According to r2SCAN+rVV10, CsTcBr₃ (cesium technetium bromide) (space group No. 221) has a magnetic moment of 0.00 μB/formula unit. According to DFT-r2SCAN, CsK₃NiO₄ (cesium potassium nickel oxide) (space group No. 8) (remark: another spin order may be lower) has a total magnetic moment of 2.00 μB per formula unit. According to r2SCAN+rVV10, Ge₃I₄Br₂ (space group No. 43) has a total magnetic moment of 0.00 μB per formula unit. At the DFT (LDA) level, La2Ni3MnGe4 (space group P-4m2) (remark: other calculations of this phase find no net moment) shows a net moment of 2.52 μB/formula unit.